Computed values

compound, symmetry, system, method, remark, result
W2TlRbO8, P-3m1, -, DFT (r2SCAN), -, distance to the next valence band 0.00 eV
Co7Fe5, P3m1, "Ir dopant on a Co site (site 7 of 7), Ir doping level: 14.3%", DFT (PBEsol), doubtful, lattice constant a 2.508 Å; lattice constant c 24.00 Å; mean distance from the doped site to its 12 nearest neighbours 2.533 Å; change in volume per atom 5.875 %
Pt4Cr, I4/m, -, hybrid DFT (HSE06), not the ground state, volume 15.2 Å³/atom
ZrFe4Pt, F-43m, -, DFT (r2SCAN), -, interband ε2 (3 eV) 14; interband ε2 (5 eV) 10
Na3Ca3AlP4, P63mc, "Sb substituting for P (4-fold site), 1 in 16", hybrid DFT (HSE06), doubtful: it includes the strain energy of another functional's geometry, substitution energy 0.44 eV
Pt3Mg2O8, P6_3mc, -, DFT (r2SCAN), -, volume 11.4 Å³/atom
CaPdPO6, P312, -, DFT (r2SCAN), -, formation energy -1.75 eV/atom
NiLa2Sb2, P6_3/mmc, -, r²SCAN+rVV10, -, states at the Fermi level 0.16 per eV per atom
Sr8P5Te, I-4, -, r²SCAN+rVV10, -, colour CIELAB (L*) 57; colour CIELAB (a*) 0.00; colour CIELAB (b*) -15; colour CIELAB (C*) 15
Tl2SrV3F12, C2/m, -, r²SCAN+U, -, net magnetic moment 0.17 μB/atom
CoRaP2O7, P-1, -, r²SCAN+U, -, nearest neighbours (P–O) 1.49 Å; nearest neighbours (Co–O) 2.00 Å; nearest neighbours (Ra–O) 2.81 Å
NbCu3Te2S2, Cmm2, 300 K, DFT (r2SCAN), -, frequency below which heat is carried in 100 nm grains (50%) 45 cm-1; frequency below which heat is carried in 100 nm grains (90%) 72 cm-1
V2Co2MgO8, C2/m, -, r²SCAN+U, -, "rms displacement at 298 K (V, a) 0.058 Å; rms displacement at 298 K (V, b) 0.066 Å; rms displacement at 298 K (V, c) 0.061 Å; rms displacement at 298 K (O, a) 0.079 Å; rms displacement at 298 K (O, b) 0.080 Å; rms displacement at 298 K (O, c) 0.080 Å"
La3O7As, C2/m, -, hybrid DFT (HSE06), -, computed band gap 5.34 eV
K2MoO3S, C2/m, -, DFT (r2SCAN), -, formation energy -2.00 eV/atom
ZrCoCuS4, Imma, -, hybrid DFT (HSE06), -, computed band gap 0.86 eV
Ba4AsPO, Cmcm, -, r²SCAN+rVV10 shifted to the HSE06 gap, -, computed onset above band gap 0.03 eV; onset of direct absorption at 10 per μm 2.41 eV; direct absorption at 589 nm 7.7 per μm; efficiency of an ideal solar cell 0.5 μm thick by direct absorption 31.3 %
amorphous Co68Zr17B15, -, -, DFT (r2SCAN), a learned potential made the glass, density 8.005 g/cm³; formation energy -0.083 eV/atom
SrLaMg2Ru, P4/mmm, -, DFT (r2SCAN), -, field gradient Vzz (Sr) -0.11 ×10²¹ V/m²; field gradient's asymmetry (Sr) 0.00; quadrupole coupling size (Sr) 0.810 MHz; highest NQR line (Sr) 0.135 MHz; field gradient Vzz (La) 20.4 ×10²¹ V/m²; field gradient's asymmetry (La) 0.00
Ni2HgI6, P-31m, -, r²SCAN+U+rVV10, -, distance to the next valence band of its spin 0.00 eV
RuRhIn2Ni4O12, R3, -, DFT (r2SCAN), -, formation energy -1.22 eV/atom
Cd2TeSe, Pmc21, -, r²SCAN+rVV10, -, volume 31.4 Å³/atom
Ti4GeSi7, P-1, "(110) surface, ending in Ge (out of TiGe) over Ti (out of TiGe) and Si", DFT (r2SCAN), -, outer atoms move out from slab middle (Ge) 0.07 Å
HfMgSc2, R-3m, -, DFT (r2SCAN), -, computed band gap with spin-orbit coupling 0.00 eV
OsRuFe2P8, C2/m, +2% uniaxial strain along [001], DFT (PBEsol), -, lowest optical phonon at the zone centre (negative if imaginary) 119.1 cm⁻¹
NiHg2F8, C2/m, -, r²SCAN+U+rVV10, -, energy above hull 11 meV/atom; density 7.24 g/cm³; formation energy with spin-orbit coupling -1.593 eV/atom
SrZn5, P6/mmm, on the lattice of SrPt5, r²SCAN-L, -, computed band gap 0.00 eV
NpPO4Cl, C2/m, -, r²SCAN+U, -, energy above hull 0.0 meV/atom; density 5.79 g/cm³
Ag3SnCl7, Cm, -, r²SCAN+rVV10, -, electron density of states mass 0.51 m_e; effective density of conduction states at 300 K 9e+18 per cm³; distance to the next conduction band 1.84 eV; hole mass 3.4 m_e; hole density of states mass 4.3 m_e; effective density of valence states at 300 K 2.2e+20 per cm³
NiH2F6, C2/c, -, hybrid DFT (HSE06), -, computed least direct gap 5.03 eV
CuNiCa2, P2_1/m, -, DFT (r2SCAN), -, interband ε2 (0.5 eV) 37; interband ε2 (0.75 eV) 39; interband ε2 (1 eV) 26; interband ε2 (1.25 eV) 18; interband ε2 (1.5 eV) 16; interband ε2 (2 eV) 14
CoGeTe, Pbca, "interstitial H, in the growth that favours it most", r²SCAN with HSE06 band edges, -, formation energy with Fermi level in mid gap 1.41 eV